DFT (PBE) run on Cr₃GeC (Cmcm, No. 63) finished: largest atomic moment = 1.09 μB, magnetisation = 0.00 T, size of the spin polarisation at Fermi level = 0.0 %
DFT (r2SCAN) run on iron ditelluride (Pa3̄, No. 205) finished: largest atomic moment = 3.18 μB, magnetisation = 0.00 T, size of the spin polarisation at Fermi level = 0.0 %, lead of parallel spins over the best other order = -66 meV per magnetic atom